1. GaTaBr6 (gallium tantalum bromide) (C2/m): r2SCAN+rVV10 E_exf 13.2 meV Å⁻², E_exf per atom 74 meV/atom, monolayer ionization energy 5.76 eV, single-layer electron affinity 4.83 eV
2. Rb2CuCl3 (rubidium copper chloride) (Pnma): r2SCAN + spin-orbit coupling valence-band spin splitting Δ_v 0.00 meV, VB spin-splitting coefficient α 0.00 eV Å, conduction-electron spin splitting 0.00 meV, spin-splitting parameter α of the conduction band 0.00 eV Å
3. Sr2Pt4BiAs3 (strontium platinum bismuth arsenide) (P-4m2): r²SCAN wavelength of the reflectance dip 440 nm, reflectance at the dip 35 %
4. MgZnTe2 (magnesium zinc telluride) (Pmc21): r2SCAN+rVV10 electron density-of-states effective mass 0.18 m_0, effective DOS N_c (T = 300 K) 2e+18 per cm³, splitting between the lowest and second-lowest conduction bands 0.30 eV, valence-band hole effective mass 0.94 m_0, DOS effective mass m*_DOS (holes) 1.2 m_0, N_v at room temperature 3.3e+19 per cm³